- Pt5Pd2V [Pbam]: DFT-r2SCAN heat of formation -0.28 eV atom⁻¹